Computed values

* FePtNi2 (Fm-3m): DFT-LDA (remark: doubtful: a missing or small moment may come from starting with too little spin, or none) conventional cell volume 180.9 Å³, number of atoms in the cell 16
* Cd5Hg2S7 (R3m, No. 160): Stillinger-Weber (force field) cell volume V (hexagonal axes, Z = 3) 1047 Å³, volume per atom 24.92 Å³
* Ni3Pb2S2 (R-3m, No. 166): r2SCAN meta-GGA conventional cell volume (hexagonal axes) 373.4 Å³, number of formula units Z 3, volume per atom 17.78 Å³
* zinc-blende gallium arsenide: bond-order (force field) unit-cell volume (Z = 4) 181.7 Å³, volume per atom 22.71 Å³
* Cs2Tl2I3Cl3 (R3m, No. 160): DFT (PBEsol) conventional cell volume (hexagonal axes) 1197 Å³, number of formula units Z 3
* Ru4Rh5 (R-3m): r2SCAN meta-GGA cell volume (hexagonal axes) 368.0 Å³, number of atoms in the cell 27, volume per atom 13.63 Å³
* CsCl-type TiOs: MACE-MPA-0 (machine-learned potential) unit-cell volume (2 atoms) 29.53 Å³
* Y4C5 (P2/m, No. 10): r2SCAN meta-GGA unit-cell volume (18 atoms) 289.1 Å³, volume per atom 16.06 Å³